HfSe2 (R-3m) by GW (G0W0@r2SCAN) => calculated band gap 1.38 eV; vs experimental value: HfSe2 (P-3m1): band gap 1.13 eV
rhombohedral PbLa$_2$CdO$_6$ (No. 146) by DSH => calculated band gap 3.60 eV
triclinic CaCo$_2$P$_4$O$_{14}$ (No. 1) by HSE06 => calculated band gap 2.51 eV
orthorhombic NbTa$_3$ (No. 63) by LDA => calculated band gap 0.00 eV